DFT results

r2SCAN-L gives Ba3ThSe7 [Imm2] a cell volume (Z = 2) of 702.9 Å³.

r2SCAN+rVV10 gives ZnSnSbP [No. 24] a unit cell volume of 423.4 Å³ and a number of atoms in the cell of 16.

LDA gives 1T-SnSe2 [P-3m1] a unit cell volume (Z = 1) of 74.08 Å³.

r2SCAN+rVV10 gives CrSiTeO₇ [No. 1] a cell volume (60 atoms) of 712.2 Å³.

r2SCAN gives Ca2Th2Ge3 [I213] a cell volume (Z = 4) of 763.0 Å³.

PBE predicts that TiWAl₆ [No. 123] has a unit cell volume (Z = 1) of 123.5 Å³.

r2SCAN+D3(BJ) predicts that titanium(IV) sulfide (TiS₂) [No. 194] has a volume of the conventional unit cell (Z = 2) of 115.4 Å³.

PBEsol predicts that CV2 [P-3m1] has a cell volume V (3 atoms) of 31.72 Å³ and a volume per atom of 10.57 Å³.

SevenNet-l3i5 (machine-learned potential) predicts that W₅Ag [No. 65] has a unit cell volume (12 atoms) of 197.0 Å³.

r2SCAN+U predicts that Cu₂MnP₂O₇ [No. 15] has a unit-cell volume of 577.0 Å³ and a number of formula units Z of 4.

HSE06+D3 predicts that HfGeBr₆ [No. 146] has a unit-cell volume (hexagonal axes, 24 atoms) of 724.8 Å³.

r2SCAN+rVV10 predicts that tin(II) chloride fluoride (SnClF) [No. 148] has a unit-cell volume (hexagonal axes) of 1243 Å³ and a number of formula units Z of 18.

r2SCAN predicts that Ba2AuAg3Ge4 [P-4m2] has a volume of the unit cell of 230.3 Å³ and a number of formula units Z of 1.

HSE06 predicts that Ca₃Ga₃Ge₂TaO₁₄ [No. 150] has a unit cell volume (23 atoms) of 293.2 Å³.

r2SCAN predicts that Tc [Im-3m] has a volume of the unit cell of 28.78 Å³ and a number of atoms in the cell of 2.

r2SCAN predicts that cubic perovskite rubidium magnesium fluoride [No. 221] has a volume of the conventional unit cell (Z = 1) of 66.90 Å³.